- PaAcS4 (P4/mmm, #123), T = 300 K: r2SCAN+rVV10 frequency below which heat is carried in 100 nm grains (50%) 63 cm-1, frequency below which heat is carried in 100 nm grains (90%) 211 cm-1
- tialite (TiAl2O5), hole-type charge carriers: r2SCAN+SOC Seebeck coefficient at 900 K (doping 1e+18 per cm³) 723 μV/K, Seebeck coefficient at 900 K (doping 1e+19 per cm³) 525 μV/K, Seebeck coefficient at 900 K (doping 1e+20 per cm³) 332 μV/K, Seebeck coefficient at 900 K (doping 1e+21 per cm³) 171 μV/K